Calculated properties

Q: What does SevenNet-l3i5 (machine-learned potential) give for Mg2AsSb3 in Cmc21?
A: The volume of the unit cell is 803.2 Å³, the number of formula units Z is 4 and the volume per atom is 33.47 Å³.

Task: estimate the r2SCAN result for AgTiB in P3̄m1.
Answer: volume of the unit cell (Z = 2) 78.78 Å³ and volume per atom 13.13 Å³

Task: estimate the PBEsol result for Pb₃GeSe₄ in P4/mmm.
Answer: volume of the unit cell 214.0 Å³ and number of atoms in the cell 8

Q: What does AM05 give for HgKCsO₂ in I4mm?
A: The volume of the unit cell (10 atoms) is 246.6 Å³.

Task: estimate the r2SCAN+rVV10 result for Be₂BO₃Br in C2.
Answer: volume of the unit cell (Z = 2) 184.8 Å³ and volume per atom 13.20 Å³

Q: What does PBEsol give for ordered CdS₀.₂Se₀.₈ in I4̄m2?
A: The volume of the unit cell is 548.1 Å³ and the number of atoms in the cell is 20.

Task: estimate the r2SCAN result for CdHgSnSiP4 in Ama2.
Answer: volume of the unit cell 748.2 Å³ and number of formula units Z 4

Q: What does r2SCAN give for SrSn2 in P6/mmm?
A: The volume of the unit cell is 99.39 Å³, the number of atoms in the cell is 3 and the volume per atom is 33.13 Å³.

Q: What does r2SCAN give for indium monoxide in I4/mmm?
A: The volume of the unit cell is 146.4 Å³ and the number of formula units Z is 4.

Task: estimate the EAM (force field) result for PdNi3 in Fm-3m.
Answer: volume of the unit cell 198.1 Å³, number of formula units Z 4 and volume per atom 12.38 Å³

Q: What does LDA give for carbon in R3̄m?
A: The volume of the unit cell (hexagonal axes, 12 atoms) is 105.9 Å³.

Task: estimate the PET-OMat-S (machine-learned potential) result for Ni₂CoMn in Pmmm.
Answer: volume of the unit cell (4 atoms) 45.47 Å³

Q: What does r2SCAN give for HgAg₂GeTe₂S₂ in P1?
A: The volume of the unit cell is 219.0 Å³ and the number of formula units Z is 1.

Task: estimate the LDA result for SnMgRb₂Te₄ in I4̄2m.
Answer: volume of the unit cell (Z = 2) 533.7 Å³ and volume per atom 33.36 Å³

Task: estimate the r2SCAN result for Li3BiO4 in P2/c.
Answer: volume of the unit cell 163.0 Å³, number of atoms in the cell 16 and volume per atom 10.19 Å³

Q: What does rev-vdW-DF2 give for WTaSSe₃ in P3m1?
A: The volume of the unit cell (Z = 1) is 123.9 Å³.